Q: What does r²SCAN give for B2N3Ni2Y3 (space group I4/mmm, No. 139) (spin-orbit: if heavy)?
A: The logarithmic average phonon frequency ω_log in r2SCAN, including any spin-orbit correction is 36.0 meV, the defect-free London length λL is 66 nm, the ξ_clean (r²SCAN, incl. spin-orbit coupling correction, if any) is 452 nm, the r2SCAN pairing gap variation over the Fermi surface, with spin-orbit correction if any is 100 % and the product λ⟨ω²⟩ of EPC constant and mean square phonon frequency in r2SCAN, with any SOC correction is 942 meV².